Formula & Space group & System & Method & Remark & Result \\
\hline
triclinic C$_{11}$H$_{10}$Cl$_2$CuIN$_2$S$_2$ & No. 2 & (100) slab, Cl termination above H, from the bulk band edges & r2SCAN+rVV10 & - & surface electron affinity (EA) 3.03 eV \\
trigonal RbInMo$_2$O$_8$ & No. 164 & sulfur-for-oxygen substitution (1-fold site), 1-in-24 replacement & DFT-LDA & doubtful: it includes the strain energy of another functional's geometry & ΔE$_{sub}$ 2.15 eV \\
orthorhombic Nd$_3$Ni$_2$Sn$_7$ & No. 65 & - & r2SCAN meta-GGA & - & imaginary part of the interband dielectric function at 0.5 eV 72; imaginary part of the interband dielectric function at 0.75 eV 54; imaginary part of the interband dielectric function at 1 eV 44; imaginary part of the interband dielectric function at 1.25 eV 37; imaginary part of the interband dielectric function at 1.5 eV 31; imaginary part of the interband dielectric function at 2 eV 21 \\
orthorhombic Ti$_8$FeSi$_2$ & No. 71 & - & r2SCAN meta-GGA & - & net magnetization 0.00 μB per atom \\
orthorhombic FeIr$_5$ & No. 65 & ε_[100] = -1.2%, uniaxial & HSE06 hybrid DFT & - & near-Fermi-level density of states (DOS, window half-width ≈ 0.4 eV) 0.625 states/eV per atom; maximum site-projected spin moment 3.663 Bohr magnetons; E$_{strained}$ − E$_{unstrained}$ 2.448 meV per atom; uniaxial stress (+ tensile, − compressive) -4.484 GPa \\
Fe2V4O13 & P21/c & neutral V vacancy, site 4e at 0.25 0.22 0.67, V-rich & r2SCAN+U & - & change in total magnetic moment 1 Bohr magnetons \\
orthorhombic ZnSi$_5$ & No. 65 & - & r2SCAN meta-GGA & - & crystal density 3.924 g/cm3; mean nearest-neighbour distance 2.609 angstrom; unit-cell edge length a 3.449 angstrom; unit cell dimension b 12.51 angstrom; lattice parameter c 4.039 angstrom; average Si-site bond length (12 nearest neighbors) 2.756 angstrom \\
monoclinic ZrPd$_2$NiSi$_4$ & No. 6 & - & OFR2 & doubtful: it includes the strain energy of another functional's geometry & enthalpy of formation -0.47 eV atom⁻¹ \\
HfNi6Al & P4/mmm & - & r2SCAN meta-GGA & - & ρ × λ (worst axis) 24.9 ×10⁻¹⁶ Ω m²; transport spin polarization 9 % \\
Cs3PuF7 & Cm & - & r2SCAN shifted to the HSE06 gap & - & n(0) 1.47; electronic part of the relative permittivity (ε$_{el}$) 2.15; optical constant n at 589 nm 1.48; Δn(λ → ∞) 0.011; optical birefringence at 589 nm 0.012; constringence 75 \\
monoclinic WRuSiGe$_3$ & No. 8 & - & PET-OMAD-S (machine-learned potential) & - & enthalpy of formation -0.10 eV atom⁻¹ \\
V5WN6 & P-62m & - & GGA-PBEsol & doubtful: the cell and its end members may not have kept one structure & energy of mixing ΔE$_{mix}$ (reference states: WN and VN, both in space group P-6m2) -63.76 meV per atom \\
orthorhombic In$_3$O$_2$F$_5$ & No. 62 & - & r2SCAN meta-GGA & - & nearest-neighbour In–F distance 2.10 angstrom; nearest-neighbour In–O distance 2.13 angstrom \\
orthorhombic CuPdPt$_2$O$_6$ & No. 65 & - & r2SCAN+U & - & magnitude of the Cu spin magnetic moment with spin-orbit coupling 0.69 Bohr magnetons \\
CaPtZn2Ge & Imm2 & - & r2SCAN meta-GGA & - & mean Bader atomic volume of calcium 13.9 Å³; mean Bader atomic volume of platinum 25.1 Å³; mean Bader atomic volume of zinc 16.1 Å³; mean Bader atomic volume of germanium 20.8 Å³ \\
a-O$_{0.6667}$Hf$_{0.1667}$Si$_{0.1667}$ & - & tin-for-silicon substitution, site-averaged & HSE06 hybrid DFT & this method missed its lab check; a learned potential made the glass; only 3 of 6 sites gave a value & E$_t$ − E$_V$, vertical transition 0 → -1 6.01 eV; vertical defect level below E$_c$, charge state 0 to -1 -0.04 eV \\
Ga3AlO6 & R-3 & Al vacancy & r2SCAN with HSE06 band edges & - & ZPL (e⁻ capture at q = -2) 2.70 eV; structural relaxation energy after a defect of charge -2 captures an electron 1.27 eV; mean phonon energy ħω for electron capture at q = -2 62 meV; lower bound on the HR factor for electron capture at charge -2 20.5; classical activation energy for non-radiative electron capture by a centre of charge -2 0.40 eV; peak emission energy E$_{em}$ for electron capture at charge -2 (if radiative) 1.43 eV \\
Fr3Ni2F7 & I4/mmm & - & r2SCAN+U & - & net magnetization 0.00 μB per atom \\
Zr4AuC2P & P-6m2 & - & r2SCAN meta-GGA & - & ε$_1$ at 633 nm 3.6; absorptive part ε$_2$ of the complex permittivity for 633 nm light 6.6 \\
monoclinic Pb$_2$Ti$_3$O$_8$ & No. 12 & - & r2SCAN+rVV10 & - & phonon contribution to the Helmholtz free energy (T = 50 K) 61 meV per atom; phonon contribution to the Helmholtz free energy (T = 100 K) 59 meV per atom; phonon contribution to the Helmholtz free energy (T = 200 K) 47 meV per atom; phonon contribution to the Helmholtz free energy (T = 298 K) 28 meV per atom; phonon contribution to the Helmholtz free energy (T = 600 K) -68 meV per atom; phonon contribution to the Helmholtz free energy (T = 1000 K) -251 meV per atom \\
3C-SiC(110)/Mo$_5$Si$_3$ interface & - & - & r2SCAN meta-GGA & - & interface energy per unit area 2.90 J/m2 \\
orthorhombic ScMn$_6$In$_6$ & No. 71 & - & r2SCAN meta-GGA & - & occupation n_5p per In atom 2.5; mean energy of the filled indium 5p states measured from the Fermi level -3.00 eV \\
monoclinic Li$_4$MnIrO$_6$ & No. 5 & - & HSE06 hybrid DFT & - & max abs(m) in Mn atomic spheres 2.70 Bohr magnetons; max abs(m) in Ir atomic spheres 0.50 Bohr magnetons; max abs(m) in O atomic spheres 0.12 Bohr magnetons \\
triclinic Pb$_2$Se$_5$ & No. 1 & valence-band holes & r2SCAN + SOC & The undoped crystal's own electrons and holes change the coefficient by 10 μV/K or more up to 10¹⁸ per cm³ at 300 K, up to 10¹⁹ at 600 K and up to 10²⁰ at 900 K, and the second set's often at heavier doping and lower temperature too. Those values, of which some even have their sign reversed, hang on the gap, and on giving electrons and holes the same relaxation time. r2SCAN usually makes a gap too narrow. HSE06 gives these bands a gap of 0.59 eV & maximum S²σ/τ at 300 K 12 ×10¹⁰ W/(m K² s); maximum S²σ/τ at 600 K 31 ×10¹⁰ W/(m K² s); maximum S²σ/τ at 900 K 46 ×10¹⁰ W/(m K² s) \\